First-principles data

Task: estimate the DFT-r2SCAN result for TiV5Sb2 (No. 115).
Answer: Fermi-level density of states g(E_F) in the presence of SOC 0.88 per eV per atom

Task: estimate the r2SCAN+rVV10 result for La5GeBi2 (Pnma).
Answer: Fermi-level density of states g(E_F) in the presence of SOC 0.62 per eV per atom